First-principles data

Crystal  Symmetry  System  Theory  Remark  Defect formation energy at mid-gap [eV]
InO4Sb  P2_1/c, monoclinic  indium antisite on the antimony site, optimal growth conditions for forming the defect  r²SCAN with HSE06 band edges  further charges may be stable  3.61
β-Mo2O8RbSm  -  molybdenum antisite on the samarium site, optimal growth conditions for forming the defect  r²SCAN with HSE06 band edges  -  0.83
GaPS3Se  P1, triclinic  sulfur vacancy, Wyck. 1a, frac. coords. 0.36 0.86 0.26, most defect-favoring growth limit  r²SCAN with HSE06 band edges  further charges may be stable  1.34
CuGaSTe  Cc, monoclinic  silicon-for-gallium substitution, optimal growth conditions for forming the defect  r²SCAN with HSE06 band edges  -  0.91
Mg6CdZnO8 (magnesium cadmium zinc oxide)  P4/mmm, tetragonal  aluminum-for-magnesium substitution, 1b lattice site, (x, y, z) = (0, 0, 0.5), growth limit where this defect forms most easily  r²SCAN with HSE06 band edges  -  1.26
Ba3C3IrN3  P6_3/m, hexagonal  hydrogen in an interstitial position, optimal growth conditions for forming the defect  r²SCAN with HSE06 band edges  -  0.64
Rb2Te3  Pnma  interstitial H, in the growth that favours it most  r²SCAN+rVV10 with HSE06 band edges  -  1.47
SrIn2O4  Pnma  In vacancy, site 4c at 0.07 0.25 0.39, in the growth that favours it most  r²SCAN with HSE06 band edges  further charges may be stable  4.00
CdMoTeO6  P-421m  In on Cd's site, in the growth that favours it most  r²SCAN+rVV10 with HSE06 band edges  further charges may be stable  -0.46
Be2Ge2AsP3  C2  O on As's site, in the growth that favours it most  r²SCAN with HSE06 band edges  further charges may be stable  3.81
InAl3P4 (indium aluminum phosphide)  P-43m, cubic  indium antisite on the aluminum site, optimal growth conditions for forming the defect  r²SCAN with HSE06 band edges  -  0.03
Ge3O4  P42/mbc  Ge vacancy, site 8h at 0.15 0.17 0, in the growth that favours it most  r²SCAN with HSE06 band edges  further charges may be stable  0.77